Computed values

aluminum nitride in Fm-3m, (001) biaxial strain, ε_∥ = +2.4%, ε_⊥ = 0 / MEAM (force field) / energy relative to the unstrained cell: 17.77 meV/atom / mean in-plane stress, positive in tension: 12.70 GPa
IrRuMoO6 in P3m1, (0001) in-plane biaxial strain of -2.4% / PET-OMat-S (machine-learned potential) / energy relative to the unstrained cell: 14.79 meV/atom / mean in-plane stress, positive in tension: -9.639 GPa
SnIn5Sb3Te in P1, -3.6% strain along [010], no Poisson relaxation / PBEsol / energy relative to the unstrained cell: 9.668 meV/atom / uniaxial stress, positive in tension: -2.541 GPa
AgMg2F5 in Cmcm, (001) in-plane biaxial strain of +1% / r2SCAN+D4 / energy relative to the unstrained cell: 1.028 meV/atom / mean in-plane stress, positive in tension: 1.339 GPa
wurtzite zinc telluride in P63mc, +4.5% uniaxial strain parallel to [0001] / PBEsol / energy relative to the unstrained cell: 13.88 meV/atom / uniaxial stress, positive in tension: 3.770 GPa
AlInZn4O7 in P63/mmc, -1.6% uniaxial strain parallel to [1-100] / PBEsol / energy relative to the unstrained cell: 1.543 meV/atom / uniaxial stress, positive in tension: -2.228 GPa
silver thiophosphate in Pmn21, (100) in-plane biaxial strain of -0.5% / r²SCAN / energy relative to the unstrained cell: 0.242 meV/atom / mean in-plane stress, positive in tension: -0.364 GPa
ZrCuLa3S7 in P63, (10-10) in-plane biaxial strain of -2.4% / PET-MAD-S 1.6 (machine-learned potential) (remark: doubtful) / energy relative to the unstrained cell: 6.044 meV/atom / mean in-plane stress, positive in tension: -1.655 GPa
ordered Si0.5Ge0.125Sn0.375 in R3m, (0001) in-plane biaxial strain of +2% / r²SCAN (remark: doubtful) / energy relative to the unstrained cell: 7.784 meV/atom
HgAsSb in P3m1, (0001) in-plane biaxial strain of +2% / PBEsol (remark: doubtful) / energy relative to the unstrained cell: 4.106 meV/atom
laitakarite (Bi4Se3) in R-3m, +3% biaxial strain in the (0001) plane / SevenNet-0+D3(BJ) (machine-learned potential) / energy relative to the unstrained cell: 5.826 meV/atom / mean in-plane stress, positive in tension: 1.104 GPa
CuGePS in R3m, [1-100]–[11-20] shear strain: +2.25% / PET-OMAD-S (machine-learned potential) / energy relative to the unstrained cell: 0.982 meV/atom / shear stress: 0.798 GPa